Formula & Symmetry & Theory & Energy separation between the two highest valence bands [eV] \\
\hline
C5H5O2N3 & P2_1/m, monoclinic & r2SCAN+rVV10 & 0.06 \\
Cs4Na2BiP & P-6m2, hexagonal & r2SCAN+rVV10 & 0.00 \\
C15H18Cl2O3 & P-1 & r2SCAN+rVV10 & 0.00 \\
spinel trigermanium tetranitride & - & r²SCAN & 0.00 \\
Ba3Al4O9 & P-1, triclinic & r²SCAN & 0.02 \\
SOBr2 & Pca2_1, orthorhombic & r2SCAN+rVV10 & 0.00 \\
BaSrYSbO6 & F-43m, cubic & r²SCAN & 0.00 \\
CsPaF6 & R-3 & r²SCAN & 0.10 \\